Computed values

compound	symmetry	theory	remark	magnetic moment [μB per formula unit]
URu₄B	#191	PBEsol	another spin order may be lower	0.87
B2 RhFe	-	RPBE	-	4.29
MoAlSi	#43	r2SCAN	-	0.00
3R-molybdenum(IV) sulfide	#160	r²SCAN+D4	-	0.00